First-principles data

r2SCAN meta-GGA gives inverse spinel Cd2SnO4 [Imma, #74] a conventional cell volume of 395.8 Å³ and a number of formula units Z of 4.
PBE0 predicts that cubic Laves phase HfZn2 has a conventional cell volume of 396.7 Å³ and a number of formula units Z of 8.
HSE06 hybrid DFT predicts that Na4CdP2 [R-3m, #166] has a conventional cell volume (hexagonal axes) of 557.6 Å³, a number of formula units Z of 3 and a volume per atom of 26.55 Å³.
PBE+U predicts that Li2BaV2O7 [Cmcm, #63] has a conventional cell volume of 527.0 Å³ and a number of atoms in the cell of 48.